{"formula": "Zr3C", "sg": "R-3m", "case": "dilute Pt impurity", "xc": "r2SCAN", "heat of solution of Pt at saturation [eV]": 0.89, "change of volume by one atom of Pt [Å³]": -7.0}